{"compound": "InAlPAs", "space_group": "P3m1", "method": "MACE-MPA-0 (machine-learned potential)", "conventional cell volume (4 atoms) [Å³]": 99.02}
{"compound": "pyrite-type manganese ditelluride", "method": "r²SCAN+D3", "remark": "D3 may have made this false", "conventional cell volume (Z = 4) [Å³]": 326.4}
{"compound": "beta-HfB2O5", "method": "r2SCAN meta-GGA", "conventional cell volume (32 atoms) [Å³]": 271.7, "volume per atom [Å³]": 8.490}
{"compound": "α-hafnium", "method": "CHGNet 0.3.0 (machine-learned potential)", "conventional cell volume [Å³]": 44.75, "number of atoms in the cell": 2, "volume per atom [Å³]": 22.38}
{"compound": "MgGa2GeN4", "space_group": "Pm", "method": "mBEEF", "conventional cell volume [Å³]": 92.08, "number of atoms in the cell": 8}
{"compound": "Ti-Au-Sn compound TiAu6Sn", "space_group": "C2/m", "method": "DFT (PBEsol)", "conventional cell volume (Z = 2) [Å³]": 279.7}
{"compound": "In3GaTe4 (indium gallium telluride)", "space_group": "I-42m", "method": "PET-MAD-S 1.6 (machine-learned potential)", "conventional cell volume [Å³]": 511.4, "number of formula units Z": 2, "volume per atom [Å³]": 31.96}
{"compound": "Ca3Ge4 (calcium germanide)", "space_group": "Immm", "method": "r2SCAN meta-GGA", "conventional cell volume [Å³]": 334.6, "number of formula units Z": 2}
{"compound": "Pb3NSb", "space_group": "Pm-3m", "method": "DFT (PBE)", "conventional cell volume (5 atoms) [Å³]": 132.9}
{"compound": "LiSb3O4Cl2", "space_group": "Amm2", "method": "PBEsol+D3", "conventional cell volume [Å³]": 321.1, "number of formula units Z": 2, "volume per atom [Å³]": 16.05}
{"compound": "MnP-type FeAs", "space_group": "Pnma", "method": "DFT (PBE)", "conventional cell volume [Å³]": 108.2, "number of formula units Z": 4}
{"compound": "Ag2InBiCl6 (silver indium bismuth chloride)", "space_group": "R3", "method": "r2SCAN meta-GGA", "conventional cell volume (hexagonal axes) [Å³]": 847.7, "number of formula units Z": 3, "volume per atom [Å³]": 28.26}
{"compound": "Ti4C3N", "space_group": "Pm-3m", "method": "RPBE", "conventional cell volume (Z = 1) [Å³]": 81.68}
{"compound": "In2SSe", "space_group": "Cm", "method": "PBE+D3(BJ)", "conventional cell volume [Å³]": 445.5, "number of formula units Z": 4}
{"compound": "HfZr2O6 (hafnium zirconium oxide)", "space_group": "C2/m", "method": "r²SCANh", "conventional cell volume [Å³]": 208.4, "number of formula units Z": 2}
{"compound": "CrPt9Cu2", "space_group": "P4/mmm", "method": "r2SCAN meta-GGA", "remark": "doubtful", "conventional cell volume [Å³]": 174.7, "number of atoms in the cell": 12}
{"compound": "Ta-Cr compound TaCr2", "space_group": "I41/amd", "method": "PET-OMat-S (machine-learned potential)", "conventional cell volume [Å³]": 166.3, "number of atoms in the cell": 12}
{"compound": "HfTe2O5F2", "space_group": "Cmme", "method": "HSE06+D3", "conventional cell volume [Å³]": 630.4, "number of formula units Z": 4, "volume per atom [Å³]": 15.76}
{"compound": "Cs2AgGe3Sb", "space_group": "P213", "method": "r2SCAN meta-GGA", "conventional cell volume (Z = 4) [Å³]": 939.4, "volume per atom [Å³]": 33.55}
{"compound": "TaNbSe4 (tantalum niobium selenide)", "space_group": "P-6m2", "method": "r²SCAN+rVV10", "conventional cell volume [Å³]": 133.7, "number of formula units Z": 1}
{"compound": "Ir2Si (iridium silicide)", "space_group": "P-62m", "method": "MS-B86bl", "conventional cell volume [Å³]": 123.9, "number of formula units Z": 3, "volume per atom [Å³]": 13.77}
{"compound": "KCdAs (potassium cadmium arsenide)", "space_group": "P-6m2", "method": "r²SCAN+rVV10", "conventional cell volume (3 atoms) [Å³]": 89.04}
{"compound": "Cu2ScAlO4", "space_group": "C2/m", "method": "r2SCAN meta-GGA", "conventional cell volume [Å³]": 900.0, "number of formula units Z": 10}
{"compound": "AlGa3O6 (aluminum gallium oxide)", "space_group": "Cm", "method": "GFN1-xTB (tight binding)", "conventional cell volume [Å³]": 221.1, "number of formula units Z": 2}